{"formula": "Zr2Zn3Al", "sg": "Fmmm", "xc": "DFT (r2SCAN)", "volume per atom [Å³/atom]": 17.2}